Simulation summary

Formula  Symmetry  System  Method  Remark  Result
Sr4Ti3Nb2O15  R-3m  -  r²SCAN  -  energy above hull (E_hull) 31 meV per atom; E_coh 6.50 eV atom⁻¹; D_calc 5.04 g cm⁻³
orthorhombic Pb2Sn2SSe3  #25  +0.75% strain applied along the [010] axis  r²SCAN  -  atomic volume 28.2 Å³/atom
KAgSeO4  P31c  -  r²SCAN  -  ab-plane hole mass 2.1 m_e
monoclinic Zr2S3  #12  neutral V(Zr) defect (site 3 of 3), sulfur-rich, 30 atoms/cell  GGA-PBEsol  -  formation energy E_f -0.95 eV
TlFeO(CO3)  P2/c  -  r2SCAN+U  -  formation enthalpy -1.42 eV atom⁻¹
orthorhombic AgMgTe2  #38  -  r2SCAN+rVV10  -  interband ε2 at 0.5 eV 20; interband ε2 at 0.75 eV 14; interband ε2 at 1 eV 7.8; interband ε2 at 1.25 eV 9.5; interband ε2 at 1.5 eV 9.0; interband ε2 at 2 eV 2.4
a-HfO2–Mo3Pd interface  -  -  r2SCAN with HSE06 band edges  a learned potential made the glass; doubtful  Schottky barrier to the valence band 3.777 eV
CaTiCl6  R-3m  -  GGA-PBEsol  doubtful  hole effective mass (harmonic mean over directions) 5.404 m_e
monoclinic Bi4FeS7  #12  -  r²SCAN  -  energy above hull (E_hull) 31 meV per atom; D_calc 6.31 g cm⁻³; formation energy with SOC -0.308 eV atom⁻¹
monoclinic In5AlN6  #6  -  HSE  -  atomic volume 14.6 Å³/atom
triclinic SiSTe  #2  -  DD-PBE0  -  calculated maximum bandgap in the neighbourhood of the Fermi energy 2.638 eV; calculated energy gap between occupied and unoccupied states 2.638 eV
In(TeO3)Cl  P21/c  -  r2SCAN+rVV10  -  energy above hull (E_hull) 0.0 meV per atom; E_coh 3.97 eV atom⁻¹; D_calc 5.51 g cm⁻³; formation energy with SOC -1.461 eV atom⁻¹